Formula, Symmetry, Case, Method, Remark, Result
CuRh3O6, Cmmm, -, r2SCAN+U, -, Cu 3d PDOS at EF (states/eV/Cu atom) 0.021; Rh 4d PDOS at EF (states/eV/Rh atom) 0.83; O 2p PDOS at EF (states/eV/O atom) 0.27
BaMnFeP2, No. 119, -, r²SCAN, "doubtful: the cells may be in different spin or electronic states, so their differences needn't come from the stated change", net magnetization 0.20 Bohr magnetons per atom
neodymium oxytelluride, No. 139, temp. 600 K, r²SCAN, -, median mean free path Λ of thermal energy carriers 5.4 nm; median group velocity vg of the heat carriers 2.3 km s⁻¹; median lifetime of heat-carrying phonons 3.0 ps
RbKUCl6, No. 163, -, r2SCAN+U, -, U local moment 1.89 μ_B
ordered In0.25Al0.75N, No. 38, +3% (001) biaxial strain, GGA-PBEsol, without LO-TO splitting, ω_max(Γ) 712 cm-1
BaZn2In, R3m, -, r²SCAN, -, average net Bader charge per Ba atom 1.18 e; average net Bader charge per Zn atom -0.38 e; average net Bader charge per In atom -0.42 e
α-tetraarsenic tetrasulfide, -, N at the S position, "r2SCAN+rVV10, against HSE06's band edges", -, defect-related photoluminescence (PL) peak energy 1.43 eV; classical capture barrier 3.52 eV
CaAgAuZn2, Imm2, -, r²SCAN, -, principal EFG component Vzz at the Ca site 1.95 ×10²¹ V/m²; Ca-site field-gradient asymmetry parameter 0.25; absolute value of the nuclear quadrupole coupling constant of calcium 1.92 MHz; frequency of the uppermost Ca NQR line 0.409 MHz; principal EFG component Vzz at the Ag site 1.73 ×10²¹ V/m²